| Formula | Space group | Case | Method | Remark | Result | lab value |
|---|---|---|---|---|---|---|
| ScFePt6 | P4/mmm | - | DFT (r2SCAN) | - | shear modulus 97.6 GPa; Young's modulus 257 GPa; Poisson ratio 0.32; density 17.3 g/cm³; hydrostatic bulk modulus 232 GPa; universal anisotropy index 0.42 | - |
| La2Pd3ZnAs4 | P-4m2 | - | DFT (r2SCAN) | - | mean Bader basin volume (La) 22.1 Å³; mean Bader basin volume (Pd) 19.1 Å³; mean Bader basin volume (Zn) 14.7 Å³; mean Bader basin volume (As) 20.6 Å³ | - |
| moganite (SiO2) | C2/c | interstitial Cu | r2SCAN with HSE06 band edges | - | unpaired electrons (charge +2) 1; unpaired electrons (charge +1) 0.00; unpaired electrons (charge -1) 0.00 | - |
| Zr2TiN2 | C2/m | - | hybrid DFT (HSE06) | - | theoretical band gap 0.00 eV | - |
| Ag2CdSiTe2Se2 | C2 | N atom occupying a Te lattice site | DD-RSH-CAM | - | transition level above valence band (0/-1) 0.07 eV; transition level below conduction band (0/-1) 1.53 eV | - |
| Y2Ni2Si | Immm | - | DFT (r2SCAN) | - | bulk modulus 105 GPa | - |
| ordered InTe0.5S0.5 | Pmn2_1 | uniaxial strain ∥ [001]: +2%, transverse dimensions constant | hybrid DFT (HSE06) | - | theoretical smallest direct gap 1.962 eV | - |
| BaMn2(PO4)2 | R-3 | 300 K | r2SCAN+U | - | lattice thermal conductivity (a) 2.7 W/(m K); lattice thermal conductivity (b) 2.7 W/(m K); lattice thermal conductivity (c) 1.5 W/(m K) | - |
| Sr2V3O8 | C2/m | (100)-oriented surface, Sr-terminated, with 4 O beneath, from the bulk band edges | hybrid DFT (HSE06) | The ionisation energy lies outside the usual range, so it may be wrong | surface ionization energy 2.68 eV | - |
| KNpO3 | Pnma | - | DFT (r2SCAN) | - | effective density of valence states at 300 K 9.6e+20 per cm³; distance to the next valence band of its spin 0.00 eV; distance to the valence top of the other spin 1.58 eV | - |
| C16H16N2O10Zn | P1 | - | r2SCAN+rVV10 | - | electron effective mass 3.20 m_e | - |
| Gd2HfO5 | C2/c | 600 K | DFT (r2SCAN) | - | cubic forces at classical thermal displacements percent of harmonic 21; four phonon percent of heat carrying phonons scattering 21; tunnelling percent of conductivity 49 | - |
| Y2Ti2Ge2N | I4/mmm | - | DFT (r2SCAN) | - | magnetisation 0.24 T; spin polarisation at Fermi level 32 % | - |
| chernovite-(Y) (YAsO4) | - | H in an interstitial position | DD-RSH-CAM | - | transition level above valence band (+1/-1) 5.65 eV; transition level below conduction band (+1/-1) 2.50 eV | - |
| Sc6AsSe2S3 | C2/m | - | DFT (r2SCAN) | - | reflectance (450 nm) 19 %; reflectance (550 nm) 22 %; reflectance (633 nm) 45 %; reflectance (650 nm) 49 % | - |
| CsCaVO4 | P2_1/m | - | DFT (r2SCAN) | - | energy above hull 0.0 meV/atom; cohesive energy 5.50 eV/atom; density 3.65 g/cm³ | - |
| CrNb2CN2 | Immm | biaxially strained by -1.5% in the (010) plane | DFT (PBEsol) | - | volume 9.8 Å³/atom | - |
| Ag6Ga5Al | C2/m | - | DFT (r2SCAN) | - | states at the Fermi level per eV per atom of its element (Ag 4d) 0.062; states at the Fermi level per eV per atom of its element (Ga 4s) 0.11; states at the Fermi level per eV per atom of its element (Ga 4p) 0.34; states at the Fermi level per eV per atom of its element (Al 3p) 0.33 | - |
| half-Heusler ZrCoBi | - | Co vacancy defect, defect formation energy minimized over growth conditions | r2SCAN with HSE06 band edges | - | formation energy with Fermi level at valence band top (charge +3) 0.29 eV; formation energy with Fermi level at valence band top (charge +1) -0.14 eV; formation energy with Fermi level at valence band top (charge 0) 1.15 eV | - |
| Sc2PdZn6 | C2/m | - | DFT (r2SCAN) | - | electrons per atom (filled shells, Sc 3d) 2.1; band centre from the Fermi level (filled shells, Sc 3d) -1.74 eV; electrons per atom (filled shells, Pd 4d) 9.5; band centre from the Fermi level (filled shells, Pd 4d) -3.52 eV; electrons per atom (filled shells, Zn 3d) 10; band centre from the Fermi level (filled shells, Zn 3d) -7.59 eV | - |
| Cs2CoF6 | Fm-3m | - | DFT (r2SCAN) | - | lattice constant a 8.907 Å; density 4.123 g/cm³; mean distance to the nearest neighbour 2.147 Å | a = 8.92 Å |
| CuNiTe3 | Cmc2_1 | - | DFT (r2SCAN) | - | hydrostatic bulk modulus 62.8 GPa | - |
| TmN | Fm-3m | - | DFT (r2SCAN) | 4f levels left out | energy above hull 0.0 meV/atom; density 11.11 g/cm³ | density 10.84 g/cm³ (NaCl type) |
| AlPSeS2 | C2/m | - | MN15 | doubtful: it includes the strain energy of another functional's geometry | energy of mixing from AlPSe3 and AlPS3 in the C2/m structure 37.45 meV/atom | - |
| AgMoO2(AsO4) | P2_12_12_1 | - | DFT (r2SCAN) | - | formation energy -1.47 eV/atom | - |
| K2AuZn | R3m | - | rev-vdW-DF2 | - | formation energy -0.20 eV/atom | - |
| La3CSb | Pm-3m | - | DFT (PBEsol) | - | density of states within about 0.2 eV of the Fermi level 0.734 states/eV per atom; shear modulus (Hill average) 41.02 GPa; Young's modulus (Hill average) 102.7 GPa; elastic constant C11 142.1 GPa; elastic constant C12 32.61 GPa; elastic constant C44 33.77 GPa | - |
| La2Zn2Ge | C2/m | - | DFT (r2SCAN) | - | mean interband ε2 from 800 to 2500 nm 40 | - |
| NbAu4 | - | thin (0001)-oriented layer, ~12 Å slab cut parallel to {111} of the cubic parent structure, with Ag occupying the outermost Au sites | WC | - | work function 4.51 eV | - |
| TaNbC | P3m1 | - | DFT (r2SCAN) | - | bulk modulus 253 GPa | - |
| InP | - | complex of a S atom occupying a P lattice site and a Be atom occupying an In lattice site | hybrid DFT (HSE06) | - | binding energy (positive if they attract) (Fermi level at the valence band's top) 0.35 eV; binding energy (positive if they attract) (Fermi level at mid-gap) 0.35 eV; binding energy (positive if they attract) (Fermi level at the conduction band's bottom) 0.35 eV; binding energy (positive if they attract) (between neutral defects) 1.71 eV | - |
| Ti2NbB4 | Immm | - | DFT (r2SCAN) | - | magnetic moment 0.00 μB/atom | - |